DFT results

WC run on cubic HgO (space group F-43m) (remark: doubtful: it includes the strain energy of another functional's geometry) finished: relative energy vs. the Pnma polymorph = 155.9 meV per atom